| Crystal | Space group | Functional | Unit cell volume (12 atoms) [Å³] | Volume per atom [Å³] |
|---|---|---|---|---|
| Sc2FeCoC2 | P42/mcm, no. 132 | DFT (r2SCAN) | 159.1 | 13.26 |